Calculated properties

1. trigonal AlBe2CuO4 [P-3m1, No. 164]: PBEsol, quasi-harmonic to first order, at constant pressure, with the electrons' part, if any molar heat capacity Cp at 300 K using the PBEsol functional 125.6 J/(mol K)
2. orthorhombic CoO2 [Pnnm, No. 58]: PBEsol, quasi-harmonic to first order, at constant pressure, with the electrons' part, if any molar heat capacity Cp at 300 K using the PBEsol functional 52.5 J/(mol K)
3. tetragonal Ni2LaP2 [I4/mmm, No. 139]: PBEsol, quasi-harmonic to first order, at constant pressure, with the electrons' part, if any molar heat capacity Cp at 300 K using the PBEsol functional 119.5 J/(mol K)
4. ScHfCo4 [F-43m]: PBEsol, quasi-harmonic to first order, at constant pressure, with the electrons' part, if any molar heat capacity Cp at 300 K using the PBEsol functional 145.8 J/(mol K)
5. orthorhombic Sc5Si2Te2 [Cmce, No. 64]: PBEsol, quasi-harmonic to first order, at constant pressure, with the electrons' part, if any molar heat capacity Cp at 300 K using the PBEsol functional 216.9 J/(mol K)
6. monoclinic Cu2SiS3 [P2_1/c, No. 14]: PBEsol, quasi-harmonic to first order, at constant pressure, with the electrons' part, if any molar heat capacity Cp at 300 K using the PBEsol functional 132.0 J/(mol K)
7. Th3P4-type Nd3Te4: PBEsol, quasi-harmonic to first order, at constant pressure, with the electrons' part, if any molar heat capacity Cp at 300 K using the PBEsol functional 180.6 J/(mol K)
8. delafossite CuGaO2 [R-3m]: PBEsol, quasi-harmonic to first order, at constant pressure, with the electrons' part, if any molar heat capacity Cp at 300 K using the PBEsol functional 78.4 J/(mol K)
9. CaPtO3 [Cmcm]: PBEsol, quasi-harmonic to first order, at constant pressure, with the electrons' part, if any molar heat capacity Cp at 300 K using the PBEsol functional 96.5 J/(mol K)